ordered In0.875Ga0.125As in Pm was studied in r²SCAN, where its volume of the conventional unit cell equals 444.2 Å³ and its number of atoms in the cell equals 16.